DFT results

When cesium copper bromide (Cs2CuBr5) [I4mm, no. 107] is calculated with r2SCAN+rVV10, the cell volume (Z = 2) is 567.4 Å³ and the volume per atom is 35.46 Å³. When the Sr-Ca-Ga compound SrCaGa [P4/nmm, no. 129] is calculated with PET-MAD-S 1.6 (machine-learned potential), the cell volume (Z = 2) is 203.3 Å³. We ran MACE-MPA-0 (machine-learned potential) on strontium chromium manganese fluoride (SrCrMn2F8) [Cmmm, no. 65] (remark: not the ground state) and found that its cell volume is 370.7 Å³, its number of formula units Z is 2 and its volume per atom is 15.45 Å³. We ran r2SCAN meta-GGA on lanthanum aluminum gallium oxide (LaAl2GaO6) [R3, no. 146] and found that its cell volume (hexagonal axes) is 312.4 Å³ and its number of formula units Z is 3. When europium iridium thallium hydride (EuIrTlH6) [F-43m, no. 216] is calculated with r2SCAN meta-GGA, the cell volume (36 atoms) is 465.1 Å³. When barite-type rubidium perchlorate is calculated with r2SCAN meta-GGA, the cell volume (Z = 4) is 400.1 Å³. When cubic calcium stannate is calculated with rigid-ion Morse (force field), the cell volume is 64.70 Å³ and the number of formula units Z is 1. When the Nb-Mo-Rh compound Nb2MoRh [P4/mmm, no. 123] is calculated with r2SCAN meta-GGA, the cell volume is 65.28 Å³ and the number of atoms in the cell is 4. We ran r2SCAN+U on iron iridium oxide (Fe2IrO6) [P-31m, no. 162] and found that its cell volume is 91.08 Å³, its number of formula units Z is 1 and its volume per atom is 10.12 Å³. When In2LiS3I [Cm, no. 8] is calculated with DFT (PBEsol), the cell volume (Z = 2) is 372.4 Å³. We ran HSE06 hybrid DFT on hexagonal bismuth phosphate [P3_121, no. 152] and found that its cell volume (Z = 3) is 277.0 Å³ and its volume per atom is 15.39 Å³. We ran DFT (PBEsol) on the Ti-Ru-Ni-Ga compound Ti2RuNi2Ga5 [P4/mmm, no. 123] and found that its cell volume is 135.7 Å³, its number of atoms in the cell is 10 and its volume per atom is 13.57 Å³.